Simulation summary

According to PBEsol, trigonal SrRuFeO₆ (No. 163) (remark: doubtful) has a cell volume (Z = 2) of 229.9 Å³. According to r²SCAN+D3(BJ)-ATM, TiO2 (Fd-3m) has a cell volume of 579.5 Å³ and a number of formula units Z of 8. According to HSE06, tetragonal CdHgZn₂S₄ (No. 121) has a cell volume of 363.3 Å³ and a number of atoms in the cell of 16. At the SOGGA level, tetragonal Cs₂CrClBr₅ (No. 107) shows a cell volume of 560.7 Å³ and a number of formula units Z of 2. At the r2SCAN level, orthorhombic YRuSb (No. 62) shows a cell volume (12 atoms) of 253.3 Å³ and a volume per atom of 21.11 Å³. At the r2SCAN level, monoclinic In₄Se₅S (No. 6) shows a cell volume of 271.4 Å³ and a number of formula units Z of 1. According to SevenNet-0 (machine-learned potential), Ir3Ru4 (Imm2) has a cell volume of 200.4 Å³, a number of formula units Z of 2 and a volume per atom of 14.31 Å³. At the PET-OMat-S (machine-learned potential) level, monoclinic La₂Ge₂Te₇ (No. 12) shows a cell volume (Z = 2) of 906.5 Å³. At the r2SCAN level, Mg2Ag3Ga2 (Immm) shows a cell volume of 251.7 Å³, a number of formula units Z of 2 and a volume per atom of 17.98 Å³. At the SevenNet-0 (machine-learned potential) level, hexagonal LaPtAs (No. 194) shows a cell volume of 137.2 Å³ and a number of atoms in the cell of 6. According to r2SCAN, Li3TcO4 (I-42m) has a cell volume (16 atoms) of 177.3 Å³. At the PET-OMat-S (machine-learned potential) level, tetragonal Mn₂InGe (No. 107) shows a cell volume (Z = 2) of 123.5 Å³ and a volume per atom of 15.44 Å³. At the PET-OMat-S+D3(BJ) (machine-learned potential) level, trigonal BiSBr (No. 156) shows a cell volume (Z = 1) of 88.88 Å³ and a volume per atom of 29.63 Å³. At the r2SCAN level, rhombohedral PbSc₃(BO₃)₄ (No. 155) shows a cell volume (hexagonal axes, 60 atoms) of 662.4 Å³. According to MACE-MPA-0 (machine-learned potential), tetragonal Hf₃GeO₈ (No. 115) has a cell volume of 132.8 Å³, a number of formula units Z of 1 and a volume per atom of 11.07 Å³. At the PET-OMat-S+D3(BJ) (machine-learned potential) level, 2H-WSe₂ shows a cell volume of 120.0 Å³, a number of atoms in the cell of 6 and a volume per atom of 20.00 Å³. At the SevenNet-0 (machine-learned potential) level, KFeHf2O6 (Amm2) shows a cell volume (Z = 2) of 281.8 Å³. According to r2SCAN, monoclinic Al₃Ga₅C₆ (No. 6) has a cell volume (14 atoms) of 167.6 Å³. At the r²SCAN+rVV10 level, trigonal GeSi₂Te₅ (No. 164) shows a cell volume of 233.4 Å³, a number of formula units Z of 1 and a volume per atom of 29.18 Å³. At the vdW-DF3-opt2 level, tetragonal Ti₄AuZn (No. 123) shows a cell volume of 97.82 Å³ and a number of atoms in the cell of 6. At the r2SCAN level, trigonal TaRe₂ (No. 164) shows a cell volume (Z = 1) of 47.07 Å³ and a volume per atom of 15.69 Å³. According to r2SCAN, monoclinic FrAgCu₂Se₂ (No. 12) has a cell volume of 386.2 Å³ and a number of formula units Z of 2. According to PET-OMat-S (machine-learned potential), Mg2CdZnTe4 (Pm) has a cell volume of 269.6 Å³ and a number of atoms in the cell of 8. According to optB86b-vdW, triclinic CuAu₇(SeO₃)₈ (No. 2) has a cell volume (Z = 1) of 623.2 Å³ and a volume per atom of 15.58 Å³.